| Formula | Symmetry | Method | Cell volume V [Å³] | Number of atoms in the cell |
|---|---|---|---|---|
| alpha-Sn | Fd-3m | mBEEF | 281.8 | 8 |